Calculated properties

SnRuZrMg in No. 216 / r²SCAN / formation energy -0.41 eV/atom
AgPt2Fe in No. 123 / r²SCAN (remark: metallic, and in good metals electrons carry most of the heat) / bulk over shear modulus 2.88 / longitudinal sound speed 4.18 km/s / transverse sound speed 2.03 km/s / mean sound speed 2.29 km/s / Debye temperature 275 K / minimum lattice thermal conductivity 0.75 W/(m K)
RuMgO4 in No. 30, -0.8% biaxial strain in the (001) plane / r²SCAN (remark: without LO-TO splitting) / highest zone-center phonon 723 cm-1
InNi4Zr in No. 216 / r²SCAN / colour CIELAB (L*) 78 / colour CIELAB (a*) -1 / colour CIELAB (b*) -3 / colour CIELAB (C*) 3
Al2AuPtCa in No. 107 / r²SCAN / volume 19.5 Å³/atom
In2SeS2 in No. 109, free holes / r²SCAN + SOC / highest power factor over relaxation time (300 K) 8.8 ×10¹⁰ W/(m K² s) / highest power factor over relaxation time (600 K) 12 ×10¹⁰ W/(m K² s) / highest power factor over relaxation time (900 K) 13 ×10¹⁰ W/(m K² s)
RuNdAsO in No. 129, conduction electrons / HSE / Seebeck coefficient at 900 K (doping 1e+18 per cm³) 5 μV/K / Seebeck coefficient at 900 K (doping 1e+19 per cm³) 5 μV/K / Seebeck coefficient at 900 K (doping 1e+20 per cm³) 5 μV/K / Seebeck coefficient at 900 K (doping 1e+21 per cm³) 6 μV/K
NpLiKBr5 in No. 15, recoil-free γ-ray resonance absorption by neptunium-237 / r²SCAN / isomer shift against NpAl2 (Np) 29 mm/s
AlIn2Ag in No. 160 / r²SCAN / resistivity times mean free path along worst axis 17.1 ×10⁻¹⁶ Ω m²
half-Heusler PtDySb, selenium atom occupying an antimony lattice site (Se_{Sb}) / r²SCAN with HSE06 band edges (remark: 4f levels left out) / transition level above valence band (+1/0) 0.77 eV / transition level below conduction band (+1/0) 0.00 eV
HfIr3 (100) on Ti3AlN (100) / r²SCAN+rVV10 / work of separation 7.27 J/m² / shortest distance across 2.56 Å / contact potential 1.05 eV
kesterite copper zinc silicon selenide / r²SCAN / bulk modulus 71 GPa
Bi3Sr6IBr2 in No. 12 / r²SCAN / lowest optical phonon at the zone centre (negative if imaginary) 28.66 cm⁻¹
Li4BiCuO6 in C2 / r²SCAN / energy above hull 9 meV/atom / cohesive energy 4.00 eV/atom / density 5.71 g/cm³ / formation energy with spin-orbit coupling -1.497 eV/atom
Mg2PN3 in Cmc21, self-trapped hole / r²SCAN (remark: no self-trapped carrier was found) / trapping energy 0.00 eV
PaCu2Te3 in No. 63, (001) facet / r²SCAN+rVV10 / surface energy 0.50 J/m2